First-principles data

Compound, Space group, Theory, Result
Ca2CuAuN, P4/mmm, DFT-HSE06, volume of the unit cell (Z = 1) 93.54 Å³
SnC2N4, #224, SCAN+rVV10, volume of the unit cell 385.7 Å³; number of formula units Z 2
bismuth telluride (BiTe2), #12, DFT (LDA), volume of the unit cell (Z = 4) 388.9 Å³
Cu3AsSe4, P-43m, DFT (LDA), volume of the unit cell 163.8 Å³; number of atoms in the cell 8
Cs2GeCl5I, #107, PET-OMAD-S (machine-learned potential), volume of the unit cell (18 atoms) 569.9 Å³
Pt2VO6, C2/m, r2SCAN+U, volume of the unit cell (Z = 14) 1390 Å³; volume per atom 11.03 Å³
Cs2HgTe, Fm-3m, r2SCAN+rVV10, volume of the unit cell (16 atoms) 694.2 Å³
BiPO4, #63, DFT-HSE06, volume of the unit cell 327.0 Å³; number of atoms in the cell 24; volume per atom 13.63 Å³
calcium yttrium chromium oxide (CaY2CrO6), #148, DFT-PBEsol, "volume of the unit cell (hexagonal axes, Z = 3) 373.5 Å³; volume per atom 12.45 Å³"
cobalt zinc silicide (Co2ZnSi), #225, DFT-r2SCAN, volume of the unit cell (16 atoms) 173.1 Å³
FeCoGeAs, #14, DFT-r2SCAN, volume of the unit cell (16 atoms) 214.9 Å³
Sc6VO12, R-3, DFT-r2SCAN, "volume of the unit cell (hexagonal axes, Z = 3) 628.7 Å³"
CdI2-type GeI2, -, rev-vdW-DF2, volume of the unit cell 106.9 Å³; number of formula units Z 1; volume per atom 35.64 Å³
lithium barium iron selenide (LiBaFeSe3), #12, r2SCAN+rVV10, volume of the unit cell 602.4 Å³; number of formula units Z 4
Sc2ZrN, Immm, DFT-r2SCAN, volume of the unit cell 146.8 Å³; number of atoms in the cell 8
lithium copper germanide (Li2CuGe), #216, DFT-r2SCAN, volume of the unit cell 206.4 Å³; number of formula units Z 4
zirconium cadmium carbide (Zr2CdC), #194, DFT-PBEsol, volume of the unit cell 142.5 Å³; number of atoms in the cell 8
WGe2, I4/mmm, DFT-r2SCAN, volume of the unit cell 90.34 Å³; number of atoms in the cell 6
Ag-Rh-Pt compound AgRh3Pt5, #42, DFT-HSE06, volume of the unit cell (36 atoms) 532.9 Å³
Ti4SiC2As, #187, r2SCAN+SOC, volume of the unit cell (8 atoms) 104.7 Å³; volume per atom 13.09 Å³
Pa-Fe compound PaFe2, #227, DFT-r2SCAN, volume of the unit cell (24 atoms) 373.0 Å³
B5AlP4As2, #156, GFN1-xTB (tight binding), volume of the unit cell (12 atoms) 166.7 Å³
Ta-W-Al compound Ta2WAl, #123, DFT-HSE06, volume of the unit cell (4 atoms) 67.06 Å³; volume per atom 16.76 Å³
gold tin phosphide (AuSn2P), #160, DFT-r2SCAN, "volume of the unit cell (hexagonal axes, 12 atoms) 269.3 Å³; volume per atom 22.44 Å³"
lanthanum rhodium antimonide (LaRh3Sb), #63, DFT-r2SCAN, volume of the unit cell (20 atoms) 384.2 Å³; volume per atom 19.21 Å³
Ba2Pt2SnSbGe4, #38, PET-OMat-S (machine-learned potential), volume of the unit cell (20 atoms) 481.9 Å³
Fe8Co6MnNi, Fmmm, DFT-PBEsol, volume of the unit cell (64 atoms) 704.9 Å³
Nd-Tm-Au-Bi compound Nd3Tm3AuBi2, #189, DFT-r2SCAN, volume of the unit cell (Z = 1) 265.7 Å³
ruthenium niobium nitride (Ru2Nb3N5), #166, DFT-PBE, volume of the unit cell (hexagonal axes) 313.4 Å³; number of formula units Z 3; volume per atom 10.45 Å³
hcp Cd, -, revPBE, volume of the unit cell (2 atoms) 47.72 Å³
Sr2Cu2SiGe5, #38, DFT-r2SCAN, volume of the unit cell 391.7 Å³; number of formula units Z 2
YHf3N4, P63/mmc, DFT-r2SCAN, volume of the unit cell 195.7 Å³; number of atoms in the cell 16